We ran DFT-r2SCAN on VW₅Cr₄ in P4/mmm and found that its ρλ product along the least favorable axis is 13.6 ×10⁻¹⁶ Ω m².